Computed values

Task: estimate the r2SCAN+rVV10 shifted to the HSE06 gap result for monoclinic Cs$_{2}$Li$_{2}$ThSe$_{4}$ (C2/m).
Answer: refractive index at 589 nm (at 3° from c) 2.25, refractive index at 589 nm (nearly perpendicular to the bc plane) 2.34 and refractive index at 589 nm (along b) 2.36